{"compound": "hafnium titanium oxide (Hf2TiO6)", "space_group": "P42/mnm, no. 136", "method": "r2SCAN", "Fröhlich polaron binding energy Ep (hole) [meV]": 265, "Fröhlich binding energy for electrons [meV]": 411}